First-principles data

1. NaBaCrF6 in P312: r²SCAN+U shifted to the HSE06 gap refractive index at 589 nm (across c) 1.45, refractive index at 589 nm (along c) 1.46
2. HfSnSe2Te2 in P-3m1: DFT (LDA) density of states within about 0.2 eV of the Fermi level 0.203 states/eV per atom
3. SrRh2Sn2(100) surface in I4/mmm, 8.8 Å film: OFR2 (remark: doubtful: it includes the strain energy of another functional's geometry) surface energy 1.17 J/m²
4. RbMnSbTe3 in P21/m: r²SCAN+rVV10 shifted to the HSE06 gap calculated onset above band gap 0.34 eV, onset of direct absorption at 10 per μm 2.06 eV, direct absorption at 589 nm 12 per μm, efficiency of an ideal solar cell 0.5 μm thick by direct absorption 20.2 %